By experiment, one obtains for Re a Sommerfeld coefficient of 2.4 mJ/(mol K²).